First-principles data

Task: estimate the r2SCAN result for HgZnSi₂P₄ (space group #82).
Answer: enthalpy of formation -0.26 eV per atom

Task: estimate the r2SCAN + spin-orbit coupling result for holes in LaZnPO (space group P4/nmm) (remark: The undoped crystal's own electrons and holes change the coefficient by 10 μV/K or more up to 10¹⁸ per cm³ at 900 K, and the second set's often at heavier doping and lower temperature too. Those values hang on the gap, and on giving electrons and holes the same relaxation time. r2SCAN usually makes a gap too narrow. HSE06 gives these bands a gap of 1.40 eV).
Answer: thermopower S with 1e+18 carriers/cm³ at 900 K 483 μV/K, thermopower S with 1e+19 carriers/cm³ at 900 K 493 μV/K, thermopower S with 1e+20 carriers/cm³ at 900 K 300 μV/K and thermopower S with 1e+21 carriers/cm³ at 900 K 118 μV/K

Q: What does r2SCAN give for Mn₉Co₇ (space group #221)?
A: The ε″ (interband, 3 eV) is 22 and the ε″ (interband, 5 eV) is 7.5.

Task: estimate the r2SCAN result for the (100) surface of NaY(BH4)4 (space group C2221) (ending in half a plane of H over 2 H (out of B2H2), 2 B (out of B2H2), 2 H, half a plane of H and 2 H).
Answer: outward relaxation of surface H atoms relative to the slab center -0.07 Å

Q: What does r2SCAN+rVV10 give for NbTeF2 (space group C2/m) (remark: the magnetic order is undecided)?
A: The magnetization M is 0.04 μ_B/atom.

Task: estimate the r2SCAN+rVV10 result for the cubic YbIn(100)/tetragonal SmSF(001) interface (remark: this method failed a lab check: work of separation).
Answer: work of separation 1.32 J/m²

Q: What does r2SCAN give for L21 PrAu₂In?
A: The ε″ (interband, 0.5 eV) is 64, the ε″ (interband, 0.75 eV) is 60, the ε″ (interband, 1 eV) is 47, the ε″ (interband, 1.25 eV) is 38, the ε″ (interband, 1.5 eV) is 31 and the ε″ (interband, 2 eV) is 9.3.

Task: estimate the r2SCAN result for Fe₆CoPt (space group #166).
Answer: magnitude of m_s(Co) with SOC 1.97 μB, magnitude of m_s(Pt) with SOC 0.58 μB and net μ_spin (SOC) 19.08 μB per formula unit

Task: estimate the r2SCAN+rVV10 result for C₆H₂₀N₂S₆ (space group #13).
Answer: DOS effective mass m_d* of the conduction band 2.6 mₑ, CB effective density of states at 300 K 1e+20 cm⁻³, gap to the next-higher conduction band 0.00 eV, hole effective mass 2.7 mₑ, density of states effective mass of holes 2.4 mₑ and effective valence band density of states (300 K) 9.2e+19 cm⁻³

Q: What does r2SCAN give for Y2Ti3Sn4 (space group Pnma)?
A: The density of states at the Fermi level with spin-orbit coupling is 0.54 per eV per atom.

Q: What does HSE06 give for Sc₂ZrF₁₁ (space group #72)?
A: The size of the largest magnetic moment inside any fluorine atomic sphere is 0.62 μB.

Task: estimate the r2SCAN+rVV10 result for TlInPaBr₆ (space group #163).
Answer: calculated smallest direct gap 1.22 eV and calculated E_g (with SOC) 0.94 eV